Crystal	Space group	Method	Remark	Result	experiment
cubic CdO₁₂Tl₄U₃	Im3̄m	r2SCAN meta-GGA	-	formation energy relative to the convex hull 0.0 meV atom⁻¹; cohesion energy 5.39 eV/atom; crystal density 9.46 g/cm^3; DFT+SOC formation energy -2.393 eV/atom	-
cubic HgRb₂Se	Fm3̄m	r²SCAN+rVV10	-	formation energy relative to the convex hull 38 meV atom⁻¹; cohesion energy 2.19 eV/atom; crystal density 5.51 g/cm^3; DFT+SOC formation energy -0.900 eV/atom	-
C16H14BrCuN2O	P-1	r²SCAN+rVV10	-	formation energy relative to the convex hull 196 meV atom⁻¹; cohesion energy 5.06 eV/atom; crystal density 1.86 g/cm^3	-
tetragonal HgLi₂SiTe₄	I4̄2m	r²SCAN+rVV10	-	formation energy relative to the convex hull 12 meV atom⁻¹; cohesion energy 2.87 eV/atom; crystal density 5.22 g/cm^3; DFT+SOC formation energy -0.512 eV/atom	-
CaLu2O4	Pnma	r2SCAN meta-GGA	-	formation energy relative to the convex hull 32 meV atom⁻¹; cohesion energy 6.80 eV/atom; crystal density 8.20 g/cm^3	density = 8.09 g/cm³ (CaFe2O4 type, single crystal, X-ray diffraction)
rhombohedral Ge₃NaSbTe₅	R3m	r²SCAN+rVV10	-	formation energy relative to the convex hull 30 meV atom⁻¹; cohesion energy 3.09 eV/atom; crystal density 5.84 g/cm^3; DFT+SOC formation energy -0.220 eV/atom	-
DyErCu2O2Se2	P4mm	r2SCAN meta-GGA	4f levels left out	formation energy relative to the convex hull 14 meV atom⁻¹; crystal density 8.33 g/cm^3	-
orthorhombic H₅OsPu	Cmcm	r2SCAN meta-GGA	-	formation energy relative to the convex hull 0.0 meV atom⁻¹; cohesion energy 3.68 eV/atom; crystal density 11.37 g/cm^3; DFT+SOC formation energy -0.349 eV/atom	-
KCdNiCl6	C2	r²SCAN+U+rVV10	-	formation energy relative to the convex hull 117 meV atom⁻¹; crystal density 2.94 g/cm^3	-
trigonal Ge₄O₇Rb₂	P3̄m1	r2SCAN meta-GGA	-	formation energy relative to the convex hull 0.0 meV atom⁻¹; cohesion energy 4.62 eV/atom; crystal density 4.26 g/cm^3	-
Cu2CrS4	P-42m	r²SCAN+rVV10	-	formation energy relative to the convex hull 153 meV atom⁻¹; cohesion energy 3.90 eV/atom; crystal density 3.67 g/cm^3	-
PS5Cl	P1	r²SCAN+rVV10	-	formation energy relative to the convex hull 30 meV atom⁻¹; cohesion energy 3.12 eV/atom; crystal density 2.05 g/cm^3	-